Computed values

crystal & space group & system & functional & remark & result & expt. \\
\hline
tetragonal GeO2 & I41/amd, tetragonal & - & AM05 & - & calculated lowest direct band-gap energy E_dir 2.988 eV & GeO2 (rutile, P42/mnm): band gap = 4.68 eV \\
monoclinic Br & C2/m, monoclinic & at 2 GPa & r2SCAN+rVV10 & doubtful: the gap is so narrow that the bands may be crossed or inverted & calculated lowest direct band-gap energy E_dir 0.182 eV & - \\
rhombohedral Ge3Bi2Te6 & R-3m, rhombohedral & - & HSE06 & - & calculated lowest direct band-gap energy E_dir 0.968 eV & band gap = 0.24 eV (0 K) \\
tetragonal ordered BeS0.5Se0.5 & I-42d, tetragonal & +1.6% uniaxial strain along [100], other dimensions held & r2SCAN+D3(BJ) & - & calculated lowest direct band-gap energy E_dir 3.246 eV & - \\
SrCaZnP2 & Cmc21 & -3% biaxial strain in the (001) plane & HSE06 & - & calculated lowest direct band-gap energy E_dir 1.828 eV; strain energy Es 16.43 meV per atom; average of the two in-plane principal stresses (tension taken as positive) -3.778 GPa & - \\
monoclinic Sr4Sn2TeSe5 & C2/m, monoclinic & - & r2SCANh & - & calculated lowest direct band-gap energy E_dir 2.002 eV & - \\
tetragonal HfSnO4 & P-4m2, tetragonal & at 3 GPa & PBEsol+SOC & - & calculated lowest direct band-gap energy E_dir 2.151 eV & - \\
hexagonal RbLiS & P-6m2, hexagonal & - & HSE06 & - & calculated lowest direct band-gap energy E_dir 3.376 eV & - \\